## ordered In₀.₅Al₀.₅P₀.₇₅Sb₀.₂₅ (R3m, #160), -2% biaxial strain parallel to (11-20)
DFT-r2SCAN results
N(E) within ~0.2 eV of EF: 0.046 states/eV per atom
E(ε) − E(0): 8.603 meV/atom
average in-plane stress (σxx + σyy)/2 (tensile > 0): -2.777 GPa

## AlGaMgSe₄ (I-4, #82), free carriers (electrons)
HSE06 + spin-orbit coupling results
thermopower S with 1e+18 carriers/cm³ at 900 K: -502 μV/K
thermopower S with 1e+19 carriers/cm³ at 900 K: -313 μV/K
thermopower S with 1e+20 carriers/cm³ at 900 K: -182 μV/K
thermopower S with 1e+21 carriers/cm³ at 900 K: -115 μV/K

## Cu2HgSiSe3S (Cm)
DFT-r2SCAN results
distance to the convex hull: 11 meV/atom
E_coh per atom: 3.32 eV atom⁻¹
ρ: 5.99 g/cm^3
ΔEf with SOC: -0.388 eV atom⁻¹

## Ba4ErRu3O12 (Cm), (11-1) surface, ending in BaO over BaO3
DFT-r2SCAN results
vertical relaxation of surface barium (negative towards the centre of the slab): -0.19 Å
vertical relaxation of surface oxygen (negative towards the centre of the slab): -0.17 Å

## YLaAs₂ (R-3m, #166)
r2SCAN+rVV10 results
main component Vzz of the EFG tensor at As: -0.01 ×10²¹ V/m²

## Li2VBr4 (Cmmm)
r2SCAN+U results
energy separation to the next valence band of the same spin: 0.00 eV

## Tl2AgInF6 (Fm-3m)
DFT-r2SCAN results
indium 5s occupation number per atom: 0.4
occupied In 5s band center relative to the valence band maximum: -6.71 eV
indium 5p occupation number per atom: 0.6
occupied In 5p band center relative to the valence band maximum: -5.35 eV
fluorine 2p occupation number per atom: 5.6
occupied F 2p band center relative to the valence band maximum: -4.02 eV

## Rh₄Ni₂La₃ (P-1, #2)
DFT-r2SCAN results
average volume of lanthanum atoms by Bader partitioning: 19.3 Å^3
average volume of nickel atoms by Bader partitioning: 14.2 Å^3
average volume of rhodium atoms by Bader partitioning: 18.5 Å^3